Q: What does PET-OMat-S (machine-learned potential) give for orthorhombic Ru3NiPt2Al6 [Cmmm, #65]?
A: The cell volume V (24 atoms) is 327.8 Å³.

Task: estimate the r2SCAN result for orthorhombic LiMgCd [Cmcm, #63].
Answer: unit cell volume (12 atoms) 232.4 Å³

Q: What does HSE06 give for triclinic Si4AsN3O2 [P1, #1]?
A: The volume of the unit cell is 134.4 Å³ and the number of atoms in the cell is 10.

Task: estimate the vdW-DF2 result for tetragonal ZrRu2N [P4/nmm, #129].
Answer: conventional cell volume 114.7 Å³, number of atoms in the cell 8 and volume per atom 14.33 Å³

Task: estimate the LDA result for tetragonal CaNiSn [P4/nmm, #129].
Answer: unit cell volume 126.1 Å³, number of formula units Z 2 and volume per atom 21.01 Å³

Task: estimate the r2SCAN result for orthorhombic CaMgAsBr [Pmm2, #25].
Answer: cell volume (Z = 1) 129.9 Å³

Task: estimate the vdW-DF result for rhombohedral La2CuAg [R3m, #160].
Answer: unit cell volume (hexagonal axes, 12 atoms) 374.2 Å³

Q: What does PBEsol give for tetragonal NiAgPb4 [P4/mmm, #123]?
A: The unit cell volume (Z = 1) is 150.6 Å³.

Task: estimate the r2SCAN result for YbTaO2N [Pnma].
Answer: cell volume V 242.8 Å³ and number of atoms in the cell 20

Q: What does PET-OMAD-S (machine-learned potential) give for cubic Ti4BN3 [Pm-3m, #221]?
A: The unit cell volume (Z = 1) is 77.29 Å³.

Q: What does r2SCAN+D4 give for ZrTe3 [P21/m]?
A: The unit cell volume is 239.2 Å³ and the number of formula units Z is 2.

Q: What does HSE06 give for tetragonal HfCr4In3 [P4/mmm, #123] (remark: doubtful: it relaxed to a cell whose proportions differ from the given one's by over 8%)?
A: The volume of the unit cell is 155.2 Å³ and the number of formula units Z is 1.